Computed values

When the (010) surface of Cu2GaS3 in Fdd2 is calculated with r2SCAN (remark: on the CuGaS2 side of (010), with the saddle 0.14 eV below the gas), the DFT-r2SCAN reaction barrier for H₂O dissociation starting from the free molecule and clean surface is 0.00 eV.
When a (011̄8)-oriented NbV₂C₂ surface in No. 166 is calculated with r2SCAN, the vacuum work function is 3.77 eV.
We ran PBEsol on MnNi₇ in No. 225 (-0.75% (001) biaxial strain) and found that its lowest zone-center optical phonon frequency (negative if imaginary) is 143.1 1/cm.
We ran r2SCAN on Mg₂In₈Bi in No. 123 and found that its principal component of the electric field gradient at the magnesium site is 0.08 ×10²¹ V/m², its EFG asymmetry parameter η at the Mg site is 0.00, its Mg quadrupolar coupling constant C_Q (absolute value) is 0.408 MHz, its max. NQR freq. (Mg) is 0.122 MHz, its principal component of the electric field gradient at the bismuth site is 26.6 ×10²¹ V/m² and its EFG asymmetry parameter η at the Bi site is 0.00.